Crystal, Space group, Functional, E_f [eV atom⁻¹]
Sr3YPd8, R3m, DFT (r2SCAN), -0.68